Computed values

- La5Mo4O16 [P1]: HSE06 electronic dielectric constant 5.46, real part of the refractive index 2.34, birefringence Δn 0.151, reflectance in the transparent region below the gap 0.161, α_el 47.7 Å³ per formula unit
- ZrV2O6 [Cm]: r2SCAN+U and HSE06 electronic dielectric constant 5.20, phonon contribution to the static permittivity 25.6, real part of the refractive index 2.28, birefringence Δn 0.143, reflectance in the transparent region below the gap 0.152, α_el 14.2 Å³ per formula unit